Computed values

formula; symmetry; method; net magnetization [μB/atom]; experiment
MnSO4; Cc; DFT-PBE; 0.00; -
La3Zn; Pm-3m; DFT (r2SCAN); 0.00; -
L12-ordered Fe3Pt; -; DFT-PBE; 2.12; saturation moment per atom 2.2 μB (Cu3Au (L1_2) type, ordered, extrapolated to 0 K, magnetization)
Li2GeN2; P-3m1; DFT (r2SCAN); 0.00; -